formula & symmetry & functional & remark & result \\
\hline
CaCo2GeP & #107 & GGA-PBEsol & - & unit-cell volume (10 atoms) 145.2 Å³; volume per atom 14.52 Å³ \\
ordered Ba0.5Sr0.5F2 & #129 & PET-MAD-S 1.6 (machine-learned potential) & - & cell volume V 215.4 Å³; number of atoms in the cell 12 \\
NiZrWN4 & Cmcm & r²SCAN & - & cell volume (Z = 4) 352.5 Å³ \\
La2SbI2 & #164 & vdW-DF-cx & - & unit cell volume (5 atoms) 191.5 Å³ \\
CuAm3GeS7 & #173 & r²SCAN & - & unit cell volume (24 atoms) 515.5 Å³ \\
Zn2STe & #160 & GGA-PBE & - & cell volume V (hexagonal axes) 295.0 Å³; number of formula units Z 3 \\
Ti6Mn5Pt & Immm & r²SCAN & - & conventional cell volume (Z = 2) 330.0 Å³; volume per atom 13.75 Å³ \\
Hf5Sn3 & P63/mcm & PBE+D3 & - & unit cell volume 343.7 Å³; number of atoms in the cell 16 \\
BaTe & #194 & GGA-PBE & - & unit cell volume (8 atoms) 351.8 Å³ \\
Sc2SeO6 & P321 & r²SCAN & - & unit cell volume 298.4 Å³; number of atoms in the cell 27 \\
Cd4ZnO5 & #160 & PBEsol+D3 & - & cell volume (hexagonal axes) 448.1 Å³; number of formula units Z 3 \\
MgYPd4SnPb & #12 & GGA-PBEsol & - & unit cell volume (Z = 4) 580.0 Å³ \\
ThFe2Ge2 & #139 & r²SCAN & - & cell volume (10 atoms) 178.0 Å³ \\
Cs2CeAg2Te4 & #12 & r2SCAN+rVV10 & - & cell volume 634.3 Å³; number of formula units Z 2; volume per atom 35.24 Å³ \\
SrGeF6 & R-3m & optB88-vdW & - & cell volume (hexagonal axes, 24 atoms) 305.2 Å³ \\
RbBa23Co7O36(NO4) & Pm & r2SCAN+U & - & unit cell volume 1230 Å³; number of formula units Z 1 \\
CeCrF6 & Fm-3m & r2SCAN+U & - & volume of the conventional unit cell (Z = 4) 596.8 Å³ \\
Bi3InTe4 & R-3m & r2SCAN+rVV10 & - & unit cell volume (hexagonal axes) 1606 Å³; number of atoms in the cell 48 \\
beta-Sn3N4 & - & GGA-PBEsol & - & cell volume 230.7 Å³; number of formula units Z 2 \\
Sm-123 (Ba2SmCu3O7) & - & GGA-PBEsol & - & cell volume (13 atoms) 169.9 Å³ \\
MnCo2Ni & #25 & GGA-PBE & - & volume of the conventional unit cell (4 atoms) 44.33 Å³ \\
SrCuF3 & #10 & PET-MAD-S 1.6 (machine-learned potential) & doubtful: it relaxed to a cell whose proportions differ from the given one's by over 8% & cell volume 96.62 Å³; number of formula units Z 1 \\
Ba2NiZnN & P4/mmm & r²SCAN & - & unit cell volume 240.8 Å³; number of atoms in the cell 10 \\
Ga4P3SCl & #31 & r2SCAN+D4 & - & cell volume (18 atoms) 387.9 Å³ \\